At the r²SCAN level, CInMn<sub>3</sub> (space group Pm-3m) shows a formation enthalpy of -0.11 eV per atom. At the LDA level, CaF2 (space group Fm-3m) (+1% biaxial strain in the (111) plane) shows a direction-averaged hole mass m<sub>h</sub> (harmonic mean) of 1.920 mₑ. According to HSE06, cubic antifluorite Cl<sub>6</sub>IrK<sub>2</sub> has a computed energy band gap of 0.88 eV. According to r²SCAN, RbLiBeF4 (space group P31c) has a formation enthalpy of -3.33 eV per atom.